DFT results

| Crystal | Symmetry | Method | Result |
|---|---|---|---|
| RbInSnAs$_2$ | C2/m | hybrid DFT (HSE06) | computed least direct gap 0.62 eV; computed band gap with spin-orbit coupling 0.44 eV; computed least direct gap with spin-orbit coupling 0.61 eV |
| ZnFeGeO$_4$ | P4$_1$22 | hybrid DFT (HSE06) | computed least direct gap 1.90 eV |
| YRhH6 | R-3m | DFT (r2SCAN) | computed least direct gap 2.40 eV |
| CaO$_2$ | C2/c | hybrid DFT (HSE06) | computed least direct gap 5.33 eV |